Simulation summary

[GGA-PBEsol] AgPt5 (P4/mmm): unit-cell volume = 91.47 Å³, number of formula units Z = 1, volume per atom = 15.25 Å³
[PET-OMAD-S (machine-learned potential)] TiTaN2 (P-62m): unit-cell volume (Z = 3) = 120.6 Å³, volume per atom = 10.05 Å³
[GGA-PBE] ZnRhIrGe (F-43m): unit-cell volume = 225.2 Å³, number of formula units Z = 4
[r2SCANh] Cd11Hg5P32 (P1): unit-cell volume = 1117 Å³, number of formula units Z = 1, volume per atom = 23.27 Å³